Calculated properties

According to r2SCAN, Mo$_{2}$SiP (Pmn2$_{1}$) has a volume of the conventional unit cell (Z = 2) of 117.2 Å³.

At the PBEsol level, Co2PAs (Pmc21) shows a volume of the conventional unit cell of 96.63 Å³ and a number of formula units Z of 2.

According to RPBE, MgCdSe$_{2}$ (P3m1) has a volume of the conventional unit cell of 117.5 Å³ and a number of formula units Z of 1.

According to SevenNet-0 (machine-learned potential), Co4Sb4SeS3 (R3) has a volume of the conventional unit cell (hexagonal axes) of 615.4 Å³ and a number of formula units Z of 3.

At the LDA level, Ba2AgSi (R3m) shows a volume of the conventional unit cell (hexagonal axes, Z = 3) of 432.3 Å³.

According to PBEsol, MgTaZn (P4/nmm) has a volume of the conventional unit cell (6 atoms) of 103.0 Å³.

At the r²SCAN+rVV10 level, Ce$_{2}$CuBr$_{8}$ (P1) shows a volume of the conventional unit cell of 331.3 Å³, a number of formula units Z of 1 and a volume per atom of 30.12 Å³.

At the PET-OMAD-S+D3(BJ) (machine-learned potential) level, Cd$_{2}$Ga$_{2}$S$_{5}$ (P-3m1) shows a volume of the conventional unit cell of 182.2 Å³ and a number of atoms in the cell of 9.

At the PBEsol level, Pd$_{2}$CdAl$_{3}$ (Fmm2) shows a volume of the conventional unit cell (Z = 4) of 401.5 Å³.

At the r2SCAN level, Lu$_{2}$Zn$_{2}$O$_{5}$ (Pca2$_{1}$) shows a volume of the conventional unit cell (Z = 8) of 910.1 Å³.

At the BLYP level, Cu$_{4}$TiS$_{4}$ (I-42m) shows a volume of the conventional unit cell (Z = 2) of 339.6 Å³ and a volume per atom of 18.86 Å³.

At the rVV10 level, CoIr$_{2}$In$_{3}$ (P-3m1) shows a volume of the conventional unit cell of 103.0 Å³ and a number of atoms in the cell of 6.

According to r²SCAN+rVV10, Rb$_{2}$K$_{2}$PdTe$_{2}$Cl$_{2}$ (Cmmm) has a volume of the conventional unit cell (18 atoms) of 560.0 Å³ and a volume per atom of 31.11 Å³.

According to PBEsol, Tl$_{2}$PdHgCl$_{6}$ (C2/m) has a volume of the conventional unit cell (Z = 2) of 556.7 Å³.

According to r2SCAN, KLiSiAs$_{2}$ (I-4m2) has a volume of the conventional unit cell (10 atoms) of 220.7 Å³.

According to LDA, Ta3B2S (P63/mmc) has a volume of the conventional unit cell of 153.6 Å³ and a number of formula units Z of 2.

At the HSE06 level, TlCuSe (Pnma) shows a volume of the conventional unit cell of 289.1 Å³, a number of atoms in the cell of 12 and a volume per atom of 24.09 Å³.

At the PET-OMat-S (machine-learned potential) level, bismuth-I shows a volume of the conventional unit cell (hexagonal axes, 6 atoms) of 220.1 Å³.

At the PBE+D3(BJ) level, cubic spinel germanium(IV) nitride shows a volume of the conventional unit cell (Z = 8) of 571.7 Å³.

According to r2SCAN, Zn$_{2}$InAlO$_{5}$ (P6$_{3}$mc) has a volume of the conventional unit cell of 203.8 Å³ and a number of atoms in the cell of 18.

According to r²SCAN+rVV10, Ti$_{3}$Se$_{3}$S (Cm) has a volume of the conventional unit cell (14 atoms) of 265.9 Å³ and a volume per atom of 18.99 Å³.

At the LDA level, Y$_{4}$As$_{2}$O$_{3}$ (P-6m2) shows a volume of the conventional unit cell of 162.3 Å³ and a number of formula units Z of 1.

According to PET-MAD-S 1.6 (machine-learned potential), gamma titanium aluminide has a volume of the conventional unit cell of 32.19 Å³ and a number of atoms in the cell of 2.

According to SevenNet-0 (machine-learned potential), Cr3S4-type FeTi$_{2}$S$_{4}$ (C2/m) has a volume of the conventional unit cell (Z = 2) of 220.1 Å³.